DFT results

Sr2PtO8H8 (space group #14)
functional: r2SCAN
hull distance: 0.0 meV/atom
energy of cohesion: 4.19 eV/atom
theoretical density: 4.64 g/cm³
heat of formation with spin-orbit effects included: -1.523 eV/atom

Li2BiSbTe4 (space group P2/m)
functional: r2SCAN+rVV10
hull distance: 16 meV/atom
energy of cohesion: 2.88 eV/atom
theoretical density: 6.19 g/cm³
heat of formation with spin-orbit effects included: -0.516 eV/atom

Ba8Zr3Sb4O24 (space group I4/mmm)
functional: r2SCAN
hull distance: 0.0 meV/atom
energy of cohesion: 5.72 eV/atom
theoretical density: 6.52 g/cm³
heat of formation with spin-orbit effects included: -2.853 eV/atom

CaLaY14 (space group Amm2)
functional: r2SCAN
hull distance: 49 meV/atom
energy of cohesion: 3.93 eV/atom
theoretical density: 4.31 g/cm³

C24H38Br2NiO2P2 (space group #2)
functional: r2SCAN+rVV10
hull distance: 111 meV/atom
energy of cohesion: 4.46 eV/atom
theoretical density: 1.69 g/cm³

Nb3AsP6O24 (space group #146)
functional: r2SCAN
hull distance: 0.0 meV/atom
energy of cohesion: 5.70 eV/atom
theoretical density: 3.17 g/cm³

C10H8Cl2Cu2N2 (space group #14)
functional: r2SCAN+rVV10
hull distance: 248 meV/atom
energy of cohesion: 4.95 eV/atom
theoretical density: 2.27 g/cm³

Fr2GeS4 (space group #12)
functional: r2SCAN+rVV10
hull distance: 0.0 meV/atom
theoretical density: 4.64 g/cm³
heat of formation with spin-orbit effects included: -0.975 eV/atom

Cs6Au3ClF2 (space group C2/m)
functional: r2SCAN+rVV10
hull distance: 81 meV/atom
energy of cohesion: 3.04 eV/atom
theoretical density: 5.63 g/cm³
heat of formation with spin-orbit effects included: -1.414 eV/atom

Pa2H4Te3 (space group C2/m)
functional: r2SCAN
hull distance: 78 meV/atom
energy of cohesion: 3.88 eV/atom
theoretical density: 9.25 g/cm³
heat of formation with spin-orbit effects included: -0.686 eV/atom

Rb2RhU3O12 (space group R-3m)
functional: r2SCAN
hull distance: 75 meV/atom
energy of cohesion: 5.87 eV/atom
theoretical density: 6.15 g/cm³
heat of formation with spin-orbit effects included: -2.724 eV/atom

AlAgCs2Cl6 (space group #164)
functional: r2SCAN+rVV10
hull distance: 20 meV/atom
energy of cohesion: 3.51 eV/atom
theoretical density: 3.64 g/cm³

Ir2YO6 (space group #162)
functional: r2SCAN
hull distance: 70 meV/atom
energy of cohesion: 5.59 eV/atom
theoretical density: 8.43 g/cm³
heat of formation with spin-orbit effects included: -1.690 eV/atom

DyCsSiS4 (space group #19)
functional: r2SCAN+rVV10
remark: 4f levels left out
hull distance: 0.0 meV/atom
theoretical density: 4.07 g/cm³
experiment: DyCsSiS4 (orthorhombic): density = 4.012 g/cm³ (X-ray density)

Ba2MgAl2As4 (space group C2/m)
functional: r2SCAN+rVV10
hull distance: 47 meV/atom
energy of cohesion: 3.90 eV/atom
theoretical density: 4.74 g/cm³

Pu3KCs4O12 (space group #71)
functional: r2SCAN
hull distance: 0.0 meV/atom
energy of cohesion: 4.82 eV/atom
theoretical density: 6.97 g/cm³
heat of formation with spin-orbit effects included: -2.516 eV/atom

CuPb3Ge5O14 (space group #15)
functional: r2SCAN
hull distance: 4 meV/atom
energy of cohesion: 4.72 eV/atom
theoretical density: 6.67 g/cm³
heat of formation with spin-orbit effects included: -1.568 eV/atom

Tl4SrMn3F12 (space group Im-3m)
functional: r2SCAN+U
hull distance: 44 meV/atom
theoretical density: 6.50 g/cm³
heat of formation with spin-orbit effects included: -2.678 eV/atom

Ba6PN2F3 (space group #12)
functional: r2SCAN+rVV10
hull distance: 61 meV/atom
energy of cohesion: 4.51 eV/atom
theoretical density: 5.31 g/cm³

NpPbK2O6 (space group #225)
functional: r2SCAN
hull distance: 4 meV/atom
energy of cohesion: 4.78 eV/atom
theoretical density: 6.82 g/cm³
heat of formation with spin-orbit effects included: -2.192 eV/atom

Li2PbCdO4 (space group I-42m)
functional: r2SCAN
hull distance: 42 meV/atom
energy of cohesion: 3.76 eV/atom
theoretical density: 6.55 g/cm³
heat of formation with spin-orbit effects included: -1.434 eV/atom

NpBr3F (space group Ima2)
functional: r2SCAN+rVV10
hull distance: 45 meV/atom
energy of cohesion: 4.20 eV/atom
theoretical density: 5.89 g/cm³
heat of formation with spin-orbit effects included: -2.136 eV/atom

Tl5Ti2Cl12 (space group C2)
functional: r2SCAN+U+rVV10
hull distance: 103 meV/atom
theoretical density: 4.84 g/cm³
heat of formation with spin-orbit effects included: -1.368 eV/atom

Np3AgTl4S8 (space group #166)
functional: r2SCAN+rVV10
hull distance: 53 meV/atom
energy of cohesion: 4.45 eV/atom
theoretical density: 7.60 g/cm³
heat of formation with spin-orbit effects included: -1.146 eV/atom